At the r²SCAN level, Ta₄NiAl (space group No. 124) shows a principal EFG component V_zz at the Ta site of 8.51 ×10²¹ V/m², a quadrupole asymmetry parameter for tantalum of 0.06, an unsigned quadrupole coupling constant (QCC) of Ta of 652 MHz, a Ta NQR frequency ν_NQR (highest line) of 140 MHz, a principal EFG component V_zz at the Ni site of 7.34 ×10²¹ V/m² and a quadrupole asymmetry parameter for nickel of 0.00.
According to r²SCAN+U+rVV10, nickel(II) perchlorate (space group No. 148) has an exfoliation energy of 12.13 meV/Å^2.
According to r²SCAN, Sn in place of Ge or Si at the interface of Si0.5Ge0.5 on Ge(001) (1.55×10¹⁴ per cm²) (remark: the alloy is an ordered stand-in) has a substitutional impurity energy on the silicon site in the bulk region of Si₀.₅Ge₀.₅, referenced to the principal interface site of 0.04 eV and a substitutional impurity energy on the germanium site in the bulk region of Si₀.₅Ge₀.₅, referenced to the principal interface site of 0.04 eV.
According to r²SCAN, ScHf₂Sn₂ (space group No. 127) has a N(E_F) with SOC of 0.77 per eV per atom.
According to r²SCAN, Na₃Mn₃CrS₈ (space group No. 166) has an unsigned quadrupole coupling constant (QCC) of Mn of 6.56 MHz, a Mn NQR frequency ν_NQR (highest line) of 1.76 MHz, a principal EFG component V_zz at the Cr site of 0.52 ×10²¹ V/m², a quadrupole asymmetry parameter for chromium of 0.00, an unsigned quadrupole coupling constant (QCC) of Cr of 1.88 MHz and a Cr NQR frequency ν_NQR (highest line) of 0.941 MHz.
According to r²SCAN+rVV10 with HSE06 band edges, an orthorhombic Pt₂Ge₃(001)/B1 CdO(100) Schottky contact (remark: this method failed a lab check: a barrier's change between two metals on one substrate) has an electron Schottky barrier of -1.30 eV and a hole Schottky barrier of 2.18 eV.
According to r²SCAN+rVV10, a-Si₃₃.₉Mg₆.₅O₃₀.₄N₂₉.₂ (remark: a learned potential made the glass) has a harmonic vibrational heat capacity per unit mass at 500 K of 0.979 J g⁻¹ K⁻¹ and a harmonic vibrational heat capacity per unit mass at 600 K of 1.04 J g⁻¹ K⁻¹.
At the r²SCAN level, Ti4InBi (space group Cmmm) shows a titanium 3d occupation number per atom of 3.0, a DOS-weighted average of E − E_F over occupied Ti 3d states of -1.35 eV, an indium 5s occupation number per atom of 1.2, a DOS-weighted average of E − E_F over occupied In 5s states of -6.25 eV, an indium 5p occupation number per atom of 2.6 and a DOS-weighted average of E − E_F over occupied In 5p states of -2.64 eV.
According to r²SCAN, Ta5B6 (space group Cmmm) (remark: without LO-TO splitting) has a highest-frequency Γ mode without LO–TO splitting of 780 cm-1.
At the r²SCAN+U level, NiAlCrO₄ (space group No. 76) shows a convex hull distance ΔE_hull of 35 meV/atom and a volumetric mass density of 4.85 g/cm3.
At the r²SCAN level, Y3AuO6 (space group P-1) (at 300 K) shows a cubic anharmonic force as a percentage of the harmonic force at classical thermal displacements of 14, a four-phonon scattering as a percentage of all scattering of heat-carrying phonons of 5 and a percentage contribution of tunneling to thermal conductivity of 3.
At the HSE level, a pair made of an arsenic dopant on a silicon site and a phosphorus dopant on a silicon site (AsSi–PSi) in alpha-quartz silicon(IV) oxide (space group No. 154) (remark: the host may rearrange around As_Si–P_Si(0); the host may rearrange around As_Si–P_Si(-2)) shows an ε(0/2-) − E_v of 6.83 eV.